Simulation summary

Formula	Symmetry	System	Functional	Remark	Result
AgZnPS4	#33	(010)-oriented surface, ZnS termination above S, from the bulk band edges	r2SCAN	-	VBM depth below vacuum 6.34 eV
Y2Mo2O7	Fd-3m	+1% biaxial strain in the (001) plane	HSE06	-	calculated energy gap 0.00 eV
ZnPdPt2O6	#65	-	r²SCAN+SOC	The undoped crystal's own electrons and holes change the coefficient by 10 μV/K or more up to 10¹⁹ per cm³ at 900 K, and the second set's often at heavier doping and lower temperature too. Those values hang on the gap, and on giving electrons and holes the same relaxation time. r2SCAN usually makes a gap too narrow. HSE06 gives these bands a gap of 2.18 eV	intrinsic a-axis thermopower at 600 K -731 μV K⁻¹; intrinsic a-axis thermopower at 900 K -593 μV K⁻¹; Seebeck coefficient along b at zero doping and T = 600 K -747 μV K⁻¹; Seebeck coefficient along b at zero doping and T = 900 K -610 μV K⁻¹; intrinsic Scc(600 K) 645 μV K⁻¹; intrinsic Scc(900 K) 437 μV K⁻¹
RbPr2CuS4	#63	-	r²SCAN+rVV10 shifted to the HSE06 gap	-	n∞ 2.40; optical dielectric constant 5.76; refractive index at 589 nm 2.57; Δn(λ → ∞) 0.149; optical anisotropy Δn (589 nm) 0.222; E_onset (direct absorption, α = 1/μm) 2.91 eV